Simulation summary

| compound | space group | system | functional | remark | E_surf [J/m^2] |
|---|---|---|---|---|---|
| (110)-oriented S2Sb surface | #12 | Sb termination above SbS | r2SCAN+rVV10 | - | 0.41 |
| (010)-oriented MAB phase AlB2Mn2 surface | - | - | r2SCAN meta-GGA | - | 1.92 |
| (210)-oriented Nb8Zn surface | #139 | - | r2SCAN meta-GGA | - | 2.26 |
| (010)-oriented CuSb3Sn2 surface | #9 | Sb termination above CuSnSb | r2SCAN+rVV10 | - | 0.68 |
| (0001)-oriented O2TlY surface | #166 | - | r2SCAN+rVV10 | may be polar | 1.09 |
| (221)-oriented Nb3OSnTi5 surface | #20 | - | DFT (PBEsol) | - | 2.13 |
| (010)-oriented SSe surface | #70 | S termination above 2 Se | r2SCAN+rVV10 | - | 0.07 |
| (101)-oriented FeGaMn4 surface | #8 | - | r2SCAN meta-GGA | - | 1.75 |
| (01-12)-oriented La2MoO6 surface | #148 | - | r2SCAN meta-GGA | perhaps lowered by a distortion | 0.20 |
| (100)-oriented AlNi2Pt6 surface | #12 | t_film = 8.1 Å | DFT (PBEsol) | - | 2.45 |
| (001)-oriented Co4GaSe8 surface | #216 | t_film = 10.0 Å | r2SCAN+rVV10 | - | 0.49 |
| (100)-oriented CaO6SrTi2 surface | #121 | t_film = 5.4 Å | r2SCAN meta-GGA | - | 1.02 |
| (112)-oriented Pd4Se surface | #114 | - | r2SCAN meta-GGA | - | 1.12 |
| (01-12)-oriented In3Pt2 surface | #156 | - | r2SCAN meta-GGA | - | 0.89 |
| (111)-oriented ErHPb surface | #129 | - | r2SCAN+rVV10 | - | 1.08 |
| (010)-oriented CdCu2S4Si surface | #31 | - | r2SCAN meta-GGA | - | 0.24 |
| (105)-oriented Cu6Fe2S12Si3Zn surface | #82 | - | r2SCAN meta-GGA | may be polar | 0.62 |
| AgCd2GaS4 | Pmn21 | (010) surface | r2SCAN meta-GGA | - | 0.40 |
| (10-17)-oriented CaCu2GeSnTe4 surface | #160 | - | r2SCAN+rVV10 | - | 0.34 |
| (010)-oriented FeGaMn surface | #62 | - | r2SCAN meta-GGA | - | 1.86 |
| KFe2OF5 | P4/mmm | (001) surface | r2SCAN+U | - | 0.62 |
| ScFeGa3 | Pm-3m | (111) surface | r2SCAN meta-GGA | - | 1.48 |
| (001)-oriented Bi4O11Ta2 surface | #2 | half a plane of O termination above O | r2SCAN meta-GGA | - | 0.53 |
| (110)-oriented CGe2 surface | #141 | t_film = 3.7 Å | r2SCAN+rVV10 | doubtful: it includes the strain energy of another functional's geometry | 1.74 |